Calculated properties

## Mn3Fe2Co2 (space group R3m, #160), +1% biaxial strain in the (0001) plane
r²SCAN results
ε⊥ (normal to the (0001) plane): -0.448 %